Simulation summary

## Zr3N (R-3c), dilute solid solution of bismuth
r2SCAN meta-GGA results
bismuth heat of solution: 1.50 eV
Bi dissolution enthalpy under solute-saturated conditions: 2.78 eV
Bi solute misfit volume ΔV: 3.1 Å³